DFT results

According to PBEsol+U, EuMg2Bi2 in P-3m1 has a static permittivity of 20.9.
At the r²SCAN level, BaCaCdS3 in Cmcm shows a static permittivity of 13.5.